According to r2SCAN, Mn5ZnGa2 (I4/mmm) has a log-log slope of magnetic moment versus volume of 1.27.
At the r2SCAN level, CoIr7 (Fm-3m) shows a log-log slope of magnetic moment versus volume of 0.55 and a B of 348 GPa.
According to r2SCAN, ZrCoRhIn (F-43m) has a log-log slope of magnetic moment versus volume of 1.06 and a B of 159 GPa.
According to r2SCAN, AlTi4S8 (F-43m) has a log-log slope of magnetic moment versus volume of 1.05 and a B of 70.9 GPa.
At the r2SCAN level, CoPt5 (P4/mmm) shows a log-log slope of magnetic moment versus volume of 0.92 and a B of 253 GPa.
At the r2SCAN level, Y2FeCoAl4 (Amm2) shows a log-log slope of magnetic moment versus volume of 0.97 and a B of 87.6 GPa.
According to r2SCAN, Ba4SnP (P4/mmm) has a log-log slope of magnetic moment versus volume of 0.15 and a B of 25.6 GPa.
At the r2SCAN level, Cr3Mn2Ga2 (R-3m) shows a log-log slope of magnetic moment versus volume of 0.93 and a B of 92.4 GPa.
According to r²SCAN+U, La4Co3O10 (Fmm2) has a log-log slope of magnetic moment versus volume of 0.66 and a B of 174 GPa.
According to r2SCAN, Sc7C2Sb3 (Cmmm) has a log-log slope of magnetic moment versus volume of 1.14 and a B of 81.4 GPa.
At the r²SCAN+U level, Ba2Nd2Co4O11 (P2/m) (remark: 4f moments left out) shows a log-log slope of magnetic moment versus volume of 0.21 and a B of 144 GPa.
According to r2SCAN, Fe2Ni5Pd2 (C2/m) has a log-log slope of magnetic moment versus volume of 0.45 and a B of 198 GPa.